DFT results

r2SCAN+rVV10 run on K3Ag2SnCl9 [P-3m1, #164] finished: states at the Fermi level per eV per atom of its element (Ag 4d) = 0.094, states at the Fermi level per eV per atom of its element (Sn 5s) = 0.013, states at the Fermi level per eV per atom of its element (Sn 5p) = 0.002, states at the Fermi level per eV per atom of its element (Cl 3p) = 0.027